DFT results

DFT-r2SCAN gives ordered Ba₀.₇₅Sr₀.₂₅MgF₄ (Cm) (300 K) a heat-carrier mean free path (median) of 8.9 nm, a κ-weighted median phonon speed of 2.4 km s⁻¹ and a median phonon scattering time for heat-carrying modes of 3.1 ps.
r²SCAN with HSE06 band edges gives La on Hg's site in Cu2HgSiS4 (Pmn21) (in the growth that favours it most) (remark: further charges may be stable) a ΔH_f (E_F = E_VBM + E_g/2) of 1.45 eV.
When Ca2BN2F (Pnma) is measured, the density is 2.745 g/cm³ (orthorhombic, from X-ray cell). DFT-r2SCAN gives Ca₂BN₂F (Pnma) an energy above the ground-state hull of 0.0 meV per atom, a cohesive energy (E_coh) of 5.57 eV atom⁻¹ and a density of 2.76 g/cm^3.
RPA+ on r²SCAN's orbitals gives vacancy-assisted diffusion of substitutional Ga on Zn sites in zinc-blende ZnSe (q = -1) (remark: this method missed its lab check) an activation energy for 3D migration of 1.68 eV.
r²SCAN with HSE06 band edges gives N_O in CuGaOS (P2₁/c) (at the allowed chemical potentials that minimize its formation energy) a ΔH_f (E_F = E_VBM + E_g/2) of 1.72 eV.
DFT-PBEsol predicts that ordered MgSe₀.₈Te₀.₂ (I4̄m2) has a static dielectric constant of 7.4.
Experiment gives Gd2CuO4 (I4/mmm) a = 3.89, c = 11.85 Å (tetragonal). HSE06+D3 gives Gd₂CuO₄ (gadolinium cuprate) (I4/mmm) an a-axis length of 3.853 angstrom and a c lattice constant of 11.683 angstrom.
DFT-r2SCAN gives Cu₂HgSiSe₃S (Pmn2₁) an E_form of -0.39 eV atom⁻¹.
DFT-r2SCAN predicts that V_Ge⁰ in TiGe₂ (titanium digermanide) (P6₂22) (Ge-rich regime) has an E_f of 1.73 eV.
DFT-PBEsol predicts that V_N⁰ in ordered In₁.₅Ga₀.₅NAs (Cmm2) (pure-element reservoirs, 32-atom supercell) has an E_f of 0.33 eV.
DFT-r2SCAN predicts that olivine-type CaMgGeO₄ has a calcium phonon band centre of 233 cm⁻¹, a magnesium phonon band centre of 307 cm⁻¹, a germanium phonon band centre of 300 cm⁻¹ and an oxygen phonon band centre of 454 cm⁻¹.
DFT-r2SCAN gives KCuZrSe₃ (Cmcm) an effective mass of electrons of 0.71 m0.
DFT-r2SCAN gives Rb₃MgTiBr₉ (P6₃22) an ion-clamped dielectric constant of 3.43, a lowest optical phonon frequency at Γ of -11 cm⁻¹ and a wavenumber of the highest vibrational mode at the Brillouin zone center with TO–LO splitting of 333 cm⁻¹.
r²SCAN with HSE06 band edges predicts that V_Ga in CuZnGaSe₃ (Cm) (at the allowed chemical potentials that minimize its formation energy) (remark: further charges may be stable) has a ΔH_f (E_F = E_VBM + E_g/2) of 1.10 eV.
r²SCAN+SOC gives hole-type charge carriers in ordered ZnSnSb₀.₅As₁.₅ (C2) (remark: The undoped crystal's own electrons and holes change the coefficient by 10 μV/K or more up to 10¹⁸ per cm³ at 300 K, up to 10¹⁹ at 600 K and up to 10¹⁹ at 900 K, and the second set's often at heavier doping and lower temperature too. Those values, of which some even have their sign reversed, hang on the gap, and on giving electrons and holes the same relaxation time. r2SCAN usually makes a gap too narrow. HSE06 gives these bands a gap of 0.46 eV) a thermopower S with 1e+18 carriers/cm³ at 300 K of 284 μV K⁻¹, a thermopower S with 1e+19 carriers/cm³ at 300 K of 182 μV K⁻¹, a thermopower S with 1e+20 carriers/cm³ at 300 K of 84 μV K⁻¹ and a thermopower S with 1e+21 carriers/cm³ at 300 K of 34 μV K⁻¹.
DFT-r2SCAN predicts that ordered ZnTe₀.₂Se₀.₈ (I4̄) has a magnetization M of 0.00 μ_B/atom.
r²SCAN+rVV10 gives SrCaZnSbP (Cmc2₁) an electric field gradient V_zz at Sr of 5.91 ×10²¹ V/m², an asymmetry parameter η of the Sr EFG tensor of 0.14, a Sr quadrupolar coupling constant C_Q (absolute value) of 43.6 MHz, a maximum strontium nuclear quadrupole resonance (NQR) frequency of 7.25 MHz, an electric field gradient V_zz at Ca of 3.12 ×10²¹ V/m² and an asymmetry parameter η of the Ca EFG tensor of 0.02.
DFT-r2SCAN gives NaPd₃Si₂ (Imm2) an Im ε_inter at ħω = 3 eV of 9.4 and an Im ε_inter at ħω = 5 eV of 6.3.
DFT-r2SCAN predicts that Ba₂IrAuZn₆ (Fm3̄m) has an Im ε_inter at ħω = 3 eV of 20 and an Im ε_inter at ħω = 5 eV of 5.5.
DFT-HSE06 gives Si_Hf in monoclinic hafnia (remark: some electrons of Si_Hf(-2) may be the host's own) a total magnetic moment in charge state -2 of 0 μB.
DFT-r2SCAN gives Gd₃Mg₃PtGe₂ (P6̄2m) a Gd 5d partial density of states at the Fermi level per eV per Gd atom of 0.65, a Gd 4f partial density of states at the Fermi level per eV per Gd atom of 0.031, a Pt 5d partial density of states at the Fermi level per eV per Pt atom of 0.13, a Ge 4s partial density of states at the Fermi level per eV per Ge atom of 0.005 and a Ge 4p partial density of states at the Fermi level per eV per Ge atom of 0.23.
DFT-r2SCAN predicts that BaLaPd₂Ga₂ (P3̄m1) has an electric field gradient V_zz at Ga of 12.8 ×10²¹ V/m², an asymmetry parameter η of the Ga EFG tensor of 0.00, a Ga quadrupolar coupling constant C_Q (absolute value) of 52.9 MHz and a maximum gallium nuclear quadrupole resonance (NQR) frequency of 26.4 MHz.
DFT-r2SCAN gives AgIn₈Bi₂ (C2/m) a modulus of rigidity (G) of 5.1 GPa, a Young's modulus of 14.7 GPa, a Poisson ratio (ν) of 0.43, a density of 7.91 g/cm^3, a bulk modulus −V(∂P/∂V) of 35.3 GPa and a Ranganathan–Ostoja-Starzewski anisotropy index of 3.7.
r²SCAN+rVV10 gives NpBr6Cl (C2/m) a Np-projected spin moment magnitude from a calculation with spin-orbit coupling of 2.14 μB.
DFT-r2SCAN predicts that RhTi₃S₆ (R3̄) has a DOS(E_F) of 0.52 per eV per atom.
r²SCAN+U gives Co₂O₃ (cobaltic oxide) (Pbca) (600 K) a lattice thermal conductivity (κ_l) along [100] of 28 W/mK, a lattice thermal conductivity along the b axis of 25 W/mK and a lattice thermal conductivity along the c axis of 20 W/mK.
DFT-r2SCAN predicts that La₂AgP₂O (C2/m) (300 K) has a frequency at which the normalised accumulated lattice thermal conductivity for 100 nm crystallites reaches 50% of 59 cm⁻¹ and a frequency at which the normalised accumulated lattice thermal conductivity for 100 nm crystallites reaches 90% of 167 cm⁻¹.
r²SCAN+U+rVV10 gives Fr₂MnBr₅ (I4mm) a spontaneous magnetization of 0.15 T.
r²SCAN+rVV10 gives HfVSe₄ (C2/m) a M_tot (monolayer) of 1.17 μB per formula unit, a layer thickness between outermost atomic planes of 3.18 angstrom, a centre-to-centre layer separation in the crystal of 6.14 angstrom and a minimum interlayer atom–atom distance of 3.61 angstrom.
DFT-r2SCAN predicts that the (22-43) surface of Ti11HgB24 (R-3m) has a surface energy of 2.64 J/m2.
DFT-r2SCAN predicts that the ZrAs/AlGaN₂(0001̄) metal-semiconductor junction has an interface energy of 0.16 J/m2.
DFT-r2SCAN gives Ca₅AgGa₄ (P4/mmm) a DOS(E_F) of 0.45 per eV per atom.